Calculated properties

Gd2Si2O7 (space group C2/m) was studied in BEEF-vdW, where its calculated band gap equals 3.2 eV.

ordered Ba0.8Ca0.2Po (space group R-3m) was studied in r²SCAN+rVV10, where its formation enthalpy equals -1.8 eV atom⁻¹.

Within r2SCAN, Sr2Mg5Al5 intermetallic (space group Pmmm) is found to have a reflectance at 450 nm of 68 %, a reflectance at 550 nm of 66 %, a reflectance at 633 nm of 66 % and a reflectance at 650 nm of 67 %.

Within r²SCAN+rVV10, Ge2Te3 (space group R-3m) is found to have a bare intraband plasma frequency ħω_p of 4.43 eV, a lowest of the three principal unscreened plasma energies of 3.50 eV, a lowest plasmon energy of 17.01 eV, an αs (opaque sample) of 46 %, a daylight transmittance of a 10 nm film of 28 % and a width of the hyperbolic frequency range of 0.00 eV.

La2MoSiO8 (space group P2_1/c) was studied in r2SCAN, where its rms displacement of La along the a axis at 298 K equals 0.083 Å, its rms displacement of La along the b axis at 298 K equals 0.069 Å, its 298 K rms displacement ⟨u_c²⟩^(1/2) of lanthanum atoms equals 0.082 Å, its rms displacement of Mo along the a axis at 298 K equals 0.071 Å, its rms displacement of Mo along the b axis at 298 K equals 0.094 Å and its 298 K rms displacement ⟨u_c²⟩^(1/2) of molybdenum atoms equals 0.069 Å.

Within r²SCAN+rVV10, the rubidium holmium magnesium bromide RbHoMgBr6 (space group P-31c) (remark: 4f levels left out) is found to have an energy above the convex hull of 22 meV per atom and a ρ of 3.95 g cm⁻³.

Sc3Ir2Sn3 (space group P-62m) was studied in r2SCAN, where its reflectance at 450 nm equals 49 %, its reflectance at 550 nm equals 50 %, its reflectance at 633 nm equals 55 % and its reflectance at 650 nm equals 56 %.

Within r²SCANh, Ba2Cu3O4Cl2 (space group I4/mmm) is found to have a net magnetic moment μ of 0.1 μB/atom.

LiTaIrAl intermetallic (space group F-43m) was studied in r²SCAN shifted to the HSE06 gap, where its RI (long-wavelength limit) equals 4.09, its optical permittivity ε_opt equals 16.7, its real part of the complex refractive index at 589 nm equals 6.05, its absorption threshold for vertical transitions at α = 1 μm⁻¹ equals 2.06 eV, its calculated absorption onset relative to the band gap equals 1.00 eV and its absorption threshold for vertical transitions at α = 10 μm⁻¹ equals 2.13 eV.

Within WC, CaBi intermetallic (space group P4/mmm) is found to have a density of states within about 0.2 eV of the Fermi energy of 0.404 states/eV per atom and a mean Fermi speed of 10.11 10⁵ m/s.

Within r2SCAN, Rb2MgZnF6 (space group Fm-3m) is found to have an average electron effective mass of 0.52 m0.

Within r2SCAN, the magnesium silicide Mg5Si3 (space group P4/ncc) is found to have an electronic density of states at the Fermi level N(EF) of 0.26 per eV per atom.

Within r2SCAN, Pr2SiO4Te (space group Pbcm) is found to have a highest polar LO phonon frequency of 953 cm^-1.

Within r2SCAN, TlCoNbS3 (space group P21/m) is found to have an electric field gradient (EFG) Vzz at niobium nuclei of -5.73 ×10²¹ V/m², an EFG asymmetry (Nb) of 0.39, a magnitude of e²qQ/h at the Nb site of 44.3 MHz and a highest Nb NQR frequency of 7.30 MHz.

In experiments on bulk RhP2 (P21/c), the optical gap is 1.0 eV (powder, 298 K, approximate, diffuse reflectance). Within SCAN+rVV10, CoSb2-type RhP2(100) surface (5.3 Å thin film) is found to have a calculated band gap of 0.0 eV.

Within r²SCAN+U, the strontium yttrium iron oxide SrYFe2O6 (space group Pmn2_1) is found to have a net magnetic moment μ of 0.0 μB/atom.

Within r²SCAN+rVV10, TlZr3F13 (space group P-3m1) is found to have a ρ of 4.95 g cm⁻³, a formation energy with respect to competing phases of 40 meV per atom and a cohesive energy Ec of 5.69 eV atom⁻¹.

the sodium manganese protactinium sulfide NaMnPaS4 (space group Imma) was studied in r2SCAN, where its DOS effective mass md* of the conduction band equals 12 m0, its effective DOS Nc (T = 300 K) equals 1.1e+21 cm^-3, its ΔE to next CB (same spin) equals 0.00 eV, its mh equals 2.1 m0, its effective hole mass for density of states calculations equals 4.1 m0 and its Nv at 300 K equals 2.1e+20 cm^-3.

CdIrNiGa intermetallic (space group F-43m) was studied in LDA, where its density of states within about 0.2 eV of the Fermi energy equals 0.486 states/eV per atom, its mean Fermi speed equals 5.181 10⁵ m/s, its C11 equals 186.1 GPa, its C12 equals 207.4 GPa and its C44 equals 40.02 GPa.

Within r2SCAN, the (111) face of copper tantalum oxide Cu2Ta4O11 (space group C2/c) is found to have an E_surf of 1.2 J/m2.

Within HSE06, K2Ge3Cl8 (space group C2/m) is found to have a calculated band gap of 3.9 eV.

Within r²SCAN+U, Li4Ni3Sn3Sb2O16 (space group Cm) is found to have a ρ of 5.72 g cm⁻³ and a formation energy with respect to competing phases of 31 meV per atom.

Ca2PdGa3Al4 (space group P-4m2) was studied in r2SCAN, where its reflectance at 450 nm equals 59 %, its reflectance at 550 nm equals 57 %, its reflectance at 633 nm equals 49 % and its reflectance at 650 nm equals 48 %.

Within r2SCAN, V2RuIr (space group Immm) is found to have an electric field gradient (EFG) Vzz at vanadium nuclei of -0.87 ×10²¹ V/m², an EFG asymmetry (V) of 0.07, a magnitude of e²qQ/h at the V site of 1.09 MHz, a highest V NQR frequency of 0.234 MHz and an electric field gradient (EFG) Vzz at ruthenium nuclei of 1.93 ×10²¹ V/m².

Within r2SCAN, HgHf2S4 (space group P-3m1) (elements: metals) is found to have a ΔE for the lowest-energy site swap of two unlike atoms of 3.23 eV.

Within r2SCAN, the actinium tantalum oxide Ac3TaO7 (space group Cmcm) is found to have a b-axis hole effective mass of 1.1 m0, a mh* along a of 3.8 m0 and a hole mass parallel to the c-axis of 8.6 m0.

Within PBEsol, LiHBrI (space group Pm) (remark: without LO-TO splitting) is found to have a highest optical phonon frequency at Γ of 1566 cm^-1.

Within r2SCAN, the (100) surface of AgB2S4O16 (space group P-1) (ending in O over SO2, from the bulk band edges) is found to have a valence band maximum below the vacuum level of 8.9 eV.

Within HSE06+BSE, C6H16ClN (space group P31c) (at 1.5 GPa) is found to have a binding energy E_bind of the lowest momentum-direct exciton of 1.472 eV, an excitation energy of the lowest-lying bright excitonic state of 6.331 eV and a n(589 nm) with excitonic effects of 1.723.

Sc3NiPt2In3 (space group P-62m) was studied in PBEsol+SOC, where its λ equals 0.49, its partial λ of the lowest three phonon branches relative to λ_tot equals 32 %, its SC transition temperature (Tc) equals 0.72 K, its anisotropic superconducting transition temperature equals 0.87 K, its superconducting transition temperature from the McMillan formula equals 0.89 K and its Allen-Dynes superconducting critical temperature equals 0.91 K.

V3Mo (space group Fm-3m) was studied in r2SCAN, where its ρ equals 7.42 g cm⁻³.

C10H11Cl5N2Re (space group P2_1/m) was studied in r²SCAN+rVV10, where its energy above the convex hull equals 181 meV per atom, its cohesive energy Ec equals 4.66 eV atom⁻¹, its ρ equals 2.40 g cm⁻³ and its energy of formation including the spin-orbit interaction equals -0.282 eV atom⁻¹.